Simulation summary

ZrTi<sub>2</sub>NiPd<sub>3</sub>As<sub>4</sub> (space group Pm) by DFT-r2SCAN → mean Bader charge (Zr) 1.65 e, mean Bader charge (Ti) 1.48 e, mean Bader charge (Ni) -0.14 e, mean Bader charge (Pd) -0.43 e, mean Bader charge (As) -0.80 e
Li<sub>3</sub>CuV<sub>4</sub>O<sub>12</sub> (space group C2) by DFT-r2SCAN → volume 11.6 Å³/atom
zinc oxide (0001) with a Hf<sub>2</sub>Pd overlayer by DFT-r2SCAN → interface energy -5.01 J/m²
LiCaPuCl6 (space group P-31c) by r²SCAN+rVV10 → electron density of states mass 18 m_e, effective density of conduction states at 300 K 2e+21 per cm³, distance to the next conduction band of its spin 0.00 eV, distance to the conduction bottom of the other spin 1.62 eV, hole density of states mass 27 m_e, effective density of valence states at 300 K 3.4e+21 per cm³